MS-PBEl gives YTlGeI6 (P312) a volume of 46.3 Å³ per atom.

r²SCAN predicts that SrLaMg2 (P4/mmm) has a volume of 34.0 Å³ per atom.

r²SCAN predicts that Ag3IrF8 (C2) has a volume of 14.8 Å³ per atom.

GGA-PBEsol predicts that PtZnGe4N4 (P42/mcm) has a volume of 31.2 Å³ per atom.